DFT results

formula, symmetry, system, theory, remark, result, experimental value
zinc-blende GeSi, -, point defect Ca_Ge, r²SCAN with HSE06 band edges, further charges may be stable, no-phonon line energy for electron trapping by the defect in charge state 0 0.60 eV; average phonon energy for electron capture in charge state 0 24 meV, -
BaTe4O9, C2/c, "point defect Cl_O, at (0.11, 0.26, 0.43), Wyckoff 8f, defect E_form minimized over allowed chemical potentials", r²SCAN with HSE06 band edges, -, formation energy with the Fermi level at midgap 1.50 eV, -
SrScSb, I4/mmm, -, SG4, -, lowest zone-center optical phonon frequency (negative if imaginary) 74.31 cm⁻¹, -
Zn2TeSe, P3m1, -, HSE06+SOC, -, undoped electrical conductivity over relaxation time along the a axis at 600 K 2.2e-05 ×10¹⁸ per Ω m s; undoped electrical conductivity over relaxation time along the a axis at 900 K 0.0021 ×10¹⁸ per Ω m s; ratio of c-axis electrical conductivity to relaxation time at 600 K without doping 1.5e-05 ×10¹⁸ per Ω m s; ratio of c-axis electrical conductivity to relaxation time at 900 K without doping 0.0015 ×10¹⁸ per Ω m s, -
CaGeTe2, Pm, -, the RPA on a reaction (on r²SCAN's orbitals), -, RPA reaction energy for release of solid tellurium -0.15 eV per Te atom, -
"CdxMg1−xSe (x = 0.5625)/MgS1−xTex (x = 0.25) heterojunction, coherently strained to (001)-oriented MgSe", -, -, HSE06+SOC, -, conduction-band offset (MgS0.75Te0.25 minus Cd0.5625Mg0.4375Se) 0.958 eV; valence-band offset (Cd0.5625Mg0.4375Se minus MgS0.75Te0.25) -0.0779 eV; calculated energy gap of Cd0.5625Mg0.4375Se 2.20 eV; calculated energy gap of MgS0.75Te0.25 3.08 eV, -
HfNi2Si3, P-4m2, -, DFT (PBEsol), -, lowest zone-center optical phonon frequency (negative if imaginary) 116.7 cm⁻¹, -
RbCr(SeO4)2, P-3, -, r²SCAN shifted to the HSE06 gap, -, RI at 589 nm (polarization ⊥ c) 1.74; c-axis refractive index at 589 nm 1.73, -
ZrNbO4(001) slab, C2/m, "O-terminated, with NbO2 beneath", DFT (r2SCAN), -, outward relaxation of surface O atoms relative to the slab center 0.03 Å, -
Sc3RuGa3Sn2, P-62m, -, DFT (r2SCAN), -, DOS at EF with SOC 0.26 per eV per atom, -
tin disulfide (SnS2), Fd-3m, "(210) facet, terminated by 0.5 S (out of SnS2), with SnS1.5 (out of SnS2) and SnS2 beneath, from the bulk band edges", hybrid DFT (HSE06), -, VBM depth below vacuum 6.9 eV, "SnS2 (P-3m1): surface ionisation energy 6.44 eV (single crystal, 300 K, slight surface contamination, possible band bending, XPS)"
Ga5AlN2Sb4, P3m1, with the lattice vectors of Ga5AlN2As4, DFT-LDA, -, DOS within ~0.4 eV of EF 0.175 states/eV per atom, -
amorphous ITZO (In:Sn:Zn = 59:31:10), -, -, r²SCAN+rVV10, a learned potential made the glass, high-frequency relative permittivity (ε∞) 4.42; static dielectric constant κ 16.8, -
CuSn2Sb3, Cc, 4 GPa, DFT (r2SCAN), -, cell length a 7.589 Å; b 13.12 Å; lattice constant c 7.582 Å; calculated density 6.225 g/cm3; average nearest-neighbor distance 2.576 Å; shortest Sb–neighbor distance in the first coordination shell 2.467 Å, -
Zr5Si3(10-10) on top of cubic ZnS(110), -, -, r²SCAN+rVV10, this method failed a lab check: work of separation, work of interfacial separation 2.34 J m-2, -
Sr2NiCuAs2, P-6m2, -, SevenNet-l3i5 (machine-learned potential), without LO-TO splitting, highest optical phonon frequency at Γ 187 cm⁻¹, -